Calculated properties

Rb3Cu2NiCl9 (P-3m1)
functional: r2SCAN+U
DOS spin polarization at E_F: 100 %